Calculations on LuGaPAs (Pmm2, #25) with PET-OMat-S (machine-learned potential) yield a volume of the conventional unit cell (Z = 1) of 106.3 Å³ and a volume per atom of 26.59 Å³.
With r2SCAN meta-GGA, we obtain for ReCoB (Pnma, #62) a volume of the conventional unit cell (12 atoms) of 117.4 Å³.
Calculations on U2NiSi3 (P6/mmm, #191) with r2SCAN meta-GGA yield a volume of the conventional unit cell (12 atoms) of 223.6 Å³.
With DFT (PBE), we obtain for rocksalt sodium chloride a volume of the conventional unit cell of 187.4 Å³ and a number of formula units Z of 4.
Calculations on Rb6OCl4 (R-3c, #167) with r2SCAN+rVV10 yield a volume of the conventional unit cell (hexagonal axes, 66 atoms) of 2112 Å³.
Calculations on Cd5S2Se2Te (Imm2, #44) with Stillinger-Weber (force field) yield a volume of the conventional unit cell of 552.7 Å³ and a number of atoms in the cell of 20.
Calculations on Ba3P3O10Cl (Pca21) with revTPSS yield a volume of the conventional unit cell (Z = 4) of 1144 Å³ and a volume per atom of 16.83 Å³.
Calculations on alpha-GeTe (R3m) with revTPSS yield a volume of the conventional unit cell (hexagonal axes, Z = 3) of 160.7 Å³.